{"formula": "ZnCdGeSe4", "sg": "I-4", "xc": "HSE06", "remark": "doubtful: it includes the strain energy of another functional's geometry", "mixing enthalpy with respect to I-42m Cd2GeSe4 and I-42m Zn2GeSe4 [meV atom⁻¹]": 1.414}